Computed values

chalcopyrite SnMgSb2 by strained cells' levels (r²SCAN, without spin-orbit coupling) => electrons' deformation potential 4.4 eV